Calculated properties

crystal & symmetry & method & volume of the unit cell [Å³] & number of formula units Z \\
\hline
CoPdNi2Ge4 & Pm & SevenNet-0 (machine-learned potential) & 114.0 & 1 \\